Crystal & Space group & Functional & Highest polar longitudinal frequency [cm-1] & experiment \\
\hline
N3 W1 Y1 & C2/c & r²SCAN & 1048 & - \\
La4 O9 Sr3 & R3 & r²SCAN & 598 & - \\
Cl1 F1 Yb1 & P4/nmm & r²SCAN & 381 & - \\
Gd2S3-type Sc$_{2}$O$_{3}$ & Pnma & r²SCAN & 716 & - \\
Ga1 Se1 Si1 & R$\bar{3}$m & r2SCAN and r2SCAN+rVV10 & 346 & - \\
Li1 O7 P2 Sc1 & P2$_{1}$ & r²SCAN & 1258 & - \\
Ag1 In5 S4 Se4 & P$\bar{4}$2m & r2SCAN and r2SCAN+rVV10 & 325 & - \\
Ca3AlAs3 & Pnma & r²SCAN & 349 & - \\
Sc2Zr5O13 & R3 & r²SCAN & 755 & - \\
O1 Zn1 & R3m & r²SCAN & 563 & O1 Zn1 (phase not stated): zone-centre LO phonon = 72 meV (single crystal, 4.2 K, Li-diffused, photoluminescence phonon replicas) \\
Cs3 F9 Ga2 & P6$_{3}$/mmc & r²SCAN & 573 & - \\
B1 Mg3 N3 & P6$_{3}$/m & r²SCAN & 1115 & - \\
As3 F1 Sr5 & I4/mcm & r2SCAN and r2SCAN+rVV10 & 327 & - \\
As1 P1 Si1 Zn1 & Cc & r²SCAN & 495 & - \\
Mo1 S4 Se4 W3 & P3m1 & r2SCAN and r2SCAN+rVV10 & 431 & - \\
Ca5 N5 V1 & Pbcm & r²SCAN & 820 & - \\